Calculated properties

When the (110) surface of PtAuAgZn (P4mm) (6.1 Å film) is calculated with optB88-vdW (remark: doubtful: it includes the strain energy of another functional's geometry), the surface energy is 1.48 J/m². We ran HSE on FeRhPt₄ (Amm2) and found that its theoretical band gap is 0.00 eV.